A (001)-cut slab of NiPd (slab thickness ca. 9 Å, Miller indices {311} in the underlying cubic lattice, Pt substitution at the outermost Pd positions) was studied in GGA-PBEsol, where its average nearest-neighbor distance ⟨dNN⟩ equals 2.500 angstrom, its out-of-plane distance between the outermost atoms equals 7.050 angstrom and its substituent–host NN distance in the slab equals 2.490 angstrom. cubic Be2OTi4 (No. 227) was studied in r²SCAN, where its formation energy per atom equals -0.9 eV atom⁻¹. HfZrPd4Ga2 (P-6m2) was studied in r²SCAN, where its total DOS at the Fermi energy calculated with SOC equals 0.58 per eV per atom. Within r²SCAN, tetragonal AuBaGaPdSn (No. 129) is found to have a total DOS at the Fermi energy calculated with SOC of 0.33 per eV per atom. orthorhombic Pd6YZn5 (No. 65) was studied in r²SCAN, where its width of the hyperbolic region equals 0.00 eV and its interband ε2 averaged over 800–2500 nm equals 35. Within r2SCAN+rVV10 shifted to the HSE06 gap, Ag2CdSnSe2S2 (Fmm2) is found to have a computed excess of the optical onset over the energy gap of 0.07 eV, a threshold energy for direct absorption of 10 per micrometer of 2.21 eV, an α_dir(589 nm) of 8.8 per μm and a theoretical maximum power conversion efficiency of a 0.5 μm thick solar cell from direct absorption of 27.9 %. Electrons in SrZnBi2 (I4/mmm) was studied in HSE06 + SOC, where its (PF/τ)_max (300 K) equals 74 ×10¹⁰ W/(m K² s), its (PF/τ)_max (600 K) equals 130 ×10¹⁰ W/(m K² s) and its (PF/τ)_max (900 K) equals 130 ×10¹⁰ W/(m K² s). Within GGA-PBEsol, tetragonal Be2STe (No. 122) (+3.6% equibiaxial strain in (001)) (remark: without LO-TO splitting) is found to have an ω_max(Γ) of 562 1/cm.